- Cu2WSe4 (space group I-42m): r2SCAN+rVV10 and r2SCAN electron Fröhlich parameter αe 0.161, electron polaron binding energy 4.5 meV, conduction-band polaron mass 1.3 m0, Fröhlich coupling constant α for holes 0.122, polaron binding energy Ep (holes) 3.4 meV, polaron effective mass mp* (holes) 0.81 m0
- Al1 O3 Ti1 (space group R-3), (0001) plane strained biaxially by +0.5%: DFT-HSE06 magnetic moment per atom 0.20 μB/atom
- Fm-3m Au (100)/P4/nmm PbClF (001) Schottky contact: r2SCAN+rVV10 with HSE06 band edges (remark: this method failed a lab check: a barrier's change between two metals on one substrate) Ec − EF at the interface 0.952 eV, EF − Ev at the interface 3.34 eV
- Cd1 Cl6 Fe1 Li2 (space group P1): DFT-HSE06 maximum absolute local magnetic moment on Fe (atomic-sphere integration) 3.61 μ_B
- C10H8Hg2N6S4 (space group C2/c): r2SCAN+rVV10 shifted to the HSE06 gap n(0) 1.93, ε∞ 3.72, optical constant n at 589 nm 1.99, birefringence in the long-wavelength limit 0.157, birefringence at a wavelength of 589 nm 0.189, Abbe number 20
- SrMgCu2Si2 (space group P-3m1), Ag substituting for Mg, 1 in 4: BLYP N(E) within ~0.4 eV of EF 0.406 states/eV per atom
- Mg2 P4 Si1 Sn1 (space group I-4), 300 K: DFT-r2SCAN κ_lat (a axis) 17 W/m-K, b-axis lattice thermal conductivity 17 W/m-K, lattice thermal conductivity along [001] 17 W/m-K
- CsNdS2 (space group P63/mmc): r2SCAN+rVV10 (remark: 4f levels left out) pressure coefficient of the band gap dE_g/dP -35.2 meV/GPa, computed ∂Eg/∂(ln V) 1.55 eV, computed volume deformation potential of the minimum direct band gap 2.20 eV, bulk modulus 44.0 GPa
- O3 Sn1 Zr1 (space group R-3), 600 K: r2SCAN+rVV10 phonon thermal conductivity 5.1 W/m-K, isotopically pure lattice thermal conductivity 5.1 W/m-K, phonon thermal conductivity for a grain size of 100 nm 3.1 W/m-K, thermal diffusivity of the lattice 2.2 mm²/s, CV 2.27 MJ/(m³ K), anharmonic phonon linewidth as a percentage of phonon frequency (weighted by heat capacity) 4.9
- Bi1 In1 Te1 (space group Pnma): the study of doping limits (r2SCAN, against HSE06's band edges) n-type Fermi-level pinning position below the conduction band edge -0.12 eV, p-type Fermi level limit above Ev -0.13 eV, max(n-type doping limit below CBM, p-type doping limit above VBM) -0.12 eV
- MnPt4Al3 (space group R-3m): DFT-r2SCAN Mn 3d electron count per atom (filled states) 5.5, EF-referenced center of mass of the occupied Mn 3d partial DOS -3.45 eV, Pt 5d electron count per atom (filled states) 9.1, EF-referenced center of mass of the occupied Pt 5d partial DOS -4.18 eV, Al 3p electron count per atom (filled states) 2.3, EF-referenced center of mass of the occupied Al 3p partial DOS -4.93 eV
- Ag1 Ca1 Sb1 (space group Pnma): DFT-r2SCAN NN Ag–Sb separation 2.87 Å, NN Ca–Sb separation 3.18 Å
- cubic perovskite CsCaF3 (space group Pm-3m), F vacancy: DFT-HSE06 donor level (+1/0) above Ev 6.90 eV, donor ionization energy (+1/0) 2.34 eV, acceptor ionization energy (0/-1) 8.60 eV, acceptor level (0/-1) below Ec 0.64 eV
- Pd2Te (space group Pnma): DFT-r2SCAN ρλ along the worst axis 24.9 ×10⁻¹⁶ Ω m²
- ErV2Ga4 (space group I4/mmm): DFT-r2SCAN ⟨q_Bader⟩(Er) 1.49 e, ⟨q_Bader⟩(V) 0.67 e, ⟨q_Bader⟩(Ga) -0.71 e
- BeZnS2 (space group I-42d): DFT-HSE06 computed bandgap 4.15 eV